Computed values

crystal; method; remark; spin moment of Fe [μB]
szomolnokite (FeSO4·H2O); PBE+D3; D3 may have made this false; 3.34